## gallium vanadium oxide (GaVO₃) in P6₃/mmc, (0001) face
r²SCAN+U results
remark: with the H2O split
E_ad of H₂O on a metal(loid) cation: -1.54 eV
ΔΔE_ads(H₂O − NH₃) at a metal/metalloid ion site: 0.14 eV